According to r2SCAN+U+rVV10, tetragonal potassium manganese trichloride (I4/mcm, No. 140) has a net magnetic moment of 0.00 μB/formula unit.

At the r²SCAN level, Li3GaN2 (Ia-3) shows a magnetic moment of 0.00 μB per formula unit.